DFT results

Sn5GeSi3C (Cm), at 1 GPa by r²SCAN (remark: without LO-TO splitting) -> ω_max(Γ) 555 cm-1